r2SCAN+rVV10 with HSE06 band edges gives a film of rhombohedral Ba3W2O9 (11-23) on rhombohedral lanthanum aluminate (11-20) a valence-band offset (Ba3W2O9 minus LaAlO3) of -0.754 eV and a conduction-band offset (Ba3W2O9 minus LaAlO3) of -1.07 eV.
r2SCAN+rVV10 with HSE06 band edges predicts that a film of loellingite iron diarsenide (101) on cubic barium zirconate (100) has a valence-band offset (FeAs2 minus BaZrO3) of 2.68 eV and a conduction-band offset (FeAs2 minus BaZrO3) of -0.673 eV.
r2SCAN+rVV10 with HSE06 band edges predicts that Immm CsS(011) on Fd-3m MgAl2O4(110) has a valence-band offset (CsS minus MgAl2O4) of 3.45 eV and a conduction-band offset (CsS minus MgAl2O4) of -1.12 eV.
r2SCAN+rVV10 with HSE06 band edges gives a film of orthorhombic SrSi6N8 (010) on cubic rubidium sulfide (111) a valence-band offset (SrSi6N8 minus Rb2S) of -2.31 eV and a conduction-band offset (SrSi6N8 minus Rb2S) of -0.827 eV.
r2SCAN+rVV10 with HSE06 band edges predicts that a film of orthorhombic TiP2S6 (100) on hexagonal zinc oxide (11-20) has a valence-band offset (TiP2S6 minus ZnO) of 0.443 eV and a conduction-band offset (TiP2S6 minus ZnO) of 0.247 eV.
r2SCAN+rVV10 with HSE06 band edges gives a film of trigonal barium antimonate (10-12) on orthorhombic strontium bismuth tantalate (100) a valence-band offset (BaSb2O6 minus SrBi2Ta2O9) of -0.44 eV and a conduction-band offset (BaSb2O6 minus SrBi2Ta2O9) of 0.69 eV.
r2SCAN+rVV10 with HSE06 band edges predicts that Fm-3m MgO(100) on P21/c Pb2O3(10-1) has a valence-band offset (MgO minus Pb2O3) of 0.20 eV and a conduction-band offset (MgO minus Pb2O3) of 4.90 eV.
r2SCAN+rVV10 with HSE06 band edges gives a film of tetragonal Si3Ge (112) [diamond structure (110)] on cubic bismuth stannate (110) a valence-band offset (Si3Ge minus Bi2Sn2O7) of 2.30 eV.
r2SCAN+rVV10 with HSE06 band edges predicts that a film of cubic SiC2N4 (100) on rock-salt magnesium oxide (100) has a valence-band offset (SiC2N4 minus MgO) of 0.81 eV and a conduction-band offset (SiC2N4 minus MgO) of -0.32 eV.
r2SCAN+rVV10 with HSE06 band edges predicts that a film of cubic gallium phosphide (110) on chalcopyrite silver aluminum telluride (101) has a valence-band offset (GaP minus AgAlTe2) of -0.134 eV and a conduction-band offset (GaP minus AgAlTe2) of 0.117 eV.
r2SCAN+rVV10 with HSE06 band edges predicts that a film of tetragonal AlGaAs2 (100) [zincblende (110)] on cubic germanium (110) has a valence-band offset (AlGaAs2 minus Ge) of -0.965 eV and a conduction-band offset (AlGaAs2 minus Ge) of 0.114 eV.
r2SCAN+rVV10 with HSE06 band edges predicts that a film of cubic aluminum phosphide (111)A on orthorhombic Ag3PSe4 (010) has a valence-band offset (AlP minus Ag3PSe4) of -0.198 eV and a conduction-band offset (AlP minus Ag3PSe4) of 0.740 eV.
r2SCAN+rVV10 with HSE06 band edges predicts that a film of cubic bismuth orthosilicate (110) on cubic beryllium selenide (110) has a valence-band offset (Bi4Si3O12 minus BeSe) of -2.21 eV.
r2SCAN+rVV10 with HSE06 band edges gives a film of olivine-type calcium orthogermanate (010) on tetragonal SrTiN2 (001) a valence-band offset (Ca2GeO4 minus SrTiN2) of -3.80 eV and a conduction-band offset (Ca2GeO4 minus SrTiN2) of -0.27 eV.
r2SCAN+rVV10 with HSE06 band edges gives a film of cubic strontium fluoride (111) on trigonal bismuth phosphate (0001) a valence-band offset (SrF2 minus BiPO4) of -1.94 eV and a conduction-band offset (SrF2 minus BiPO4) of 2.05 eV.
r2SCAN+rVV10 with HSE06 band edges gives Fm-3m Ar(100) on P63mc MgTe(10-10) a valence-band offset (Ar minus MgTe) of -4.95 eV and a conduction-band offset (Ar minus MgTe) of 2.35 eV.
r2SCAN+rVV10 with HSE06 band edges gives a film of tetragonal germanium dioxide (110) on orthorhombic barium metaplumbate (001), coincidence cell 3 a valence-band offset (GeO2 minus BaPbO3) of -0.645 eV and a conduction-band offset (GeO2 minus BaPbO3) of 2.59 eV.
r2SCAN+rVV10 gives a film of tetragonal zinc germanium phosphide (100) on tetragonal Ga2AsP (001) [zincblende (100)], coincidence cell 4 (remark: not checked against measurements) a valence-band offset (ZnGeP2 minus Ga2AsP) of -0.11 eV and a conduction-band offset (ZnGeP2 minus Ga2AsP) of -0.11 eV.
r2SCAN+rVV10 with HSE06 band edges predicts that a film of cubic calcium fluoride (110) on C-type gadolinium oxide (110) (remark: 4f levels left out) has a valence-band offset (CaF2 minus Gd2O3) of -3.03 eV and a conduction-band offset (CaF2 minus Gd2O3) of 1.07 eV.
r2SCAN+rVV10 with HSE06 band edges predicts that a film of defect chalcopyrite zinc aluminum selenide (100) on tetragonal barium molybdate (001) has a valence-band offset (ZnAl2Se4 minus BaMoO4) of 0.323 eV and a conduction-band offset (ZnAl2Se4 minus BaMoO4) of -1.97 eV.
r2SCAN+rVV10 with HSE06 band edges predicts that a film of trigonal BaMg2Sb2 (0001) on cubic beryllium sulfide (110) has a valence-band offset (BaMg2Sb2 minus BeS) of 2.83 eV and a conduction-band offset (BaMg2Sb2 minus BeS) of -0.09 eV.
r2SCAN+rVV10 gives a film of cubic aluminum arsenide (110) on tetragonal InGaP2 (112) [zincblende (110)], coincidence cell 4 (remark: this method missed its lab check) a valence-band offset (AlAs minus InGaP2) of -0.19 eV and a conduction-band offset (AlAs minus InGaP2) of 0.10 eV.
r2SCAN+rVV10 with HSE06 band edges gives a film of orthorhombic molybdenum trioxide (100) on hexagonal indium nitride (11-20), coincidence cell 2 a valence-band offset (MoO3 minus InN) of -2.37 eV and a conduction-band offset (MoO3 minus InN) of 0.145 eV.
r2SCAN+rVV10 with HSE06 band edges predicts that a film of orthorhombic PtGeSe (010) on cubic titanium cobalt antimonide (100) has a valence-band offset (PtGeSe minus TiCoSb) of 0.0199 eV and a conduction-band offset (PtGeSe minus TiCoSb) of -0.483 eV.
r2SCAN+rVV10 with HSE06 band edges predicts that a film of orthorhombic lanthanum ferrite (100) on perovskite yttrium scandate (100) has a valence-band offset (LaFeO3 minus YScO3) of 0.846 eV and a conduction-band offset (LaFeO3 minus YScO3) of -1.80 eV.
r2SCAN+rVV10 predicts that a film of chalcopyrite copper indium telluride (110) on cubic cadmium selenide (110) has a valence-band offset (CuInTe2 minus CdSe) of 1.22 eV.
r2SCAN+rVV10 with HSE06 band edges gives a film of cubic sodium chloride (100) on cubic silicon (111), coincidence cell 4 a valence-band offset (NaCl minus Si) of -4.24 eV and a conduction-band offset (NaCl minus Si) of 1.33 eV.
r2SCAN+rVV10 with HSE06 band edges gives a film of cubic boron nitride (100) on silica (001) (P4_12_12) a valence-band offset (BN minus SiO2) of 3.19 eV and a conduction-band offset (BN minus SiO2) of 1.43 eV.
r2SCAN+rVV10 with HSE06 band edges gives a film of trigonal hafnium disulfide (0001) on monoclinic scandium disilicate (010) a valence-band offset (HfS2 minus Sc2Si2O7) of 0.39 eV and a conduction-band offset (HfS2 minus Sc2Si2O7) of -4.15 eV.
r2SCAN+rVV10 with HSE06 band edges gives a film of orthorhombic potassium trisulfide (110) on tetragonal strontium disulfide (100) a valence-band offset (K2S3 minus SrS2) of -0.469 eV and a conduction-band offset (K2S3 minus SrS2) of -0.477 eV.
r2SCAN+rVV10 with HSE06 band edges gives a film of tetragonal zinc germanium arsenide (110) on tetragonal Ga2AsP (112) [zincblende (110)], coincidence cell 2 (remark: not checked against measurements) a valence-band offset (ZnGeAs2 minus Ga2AsP) of 0.28 eV and a conduction-band offset (ZnGeAs2 minus Ga2AsP) of -0.45 eV.
r2SCAN+rVV10 with HSE06 band edges predicts that a film of zinc-blende zinc telluride (110) on rhombohedral RbLuO2 (10-14) has a valence-band offset (ZnTe minus RbLuO2) of 1.10 eV and a conduction-band offset (ZnTe minus RbLuO2) of -2.04 eV.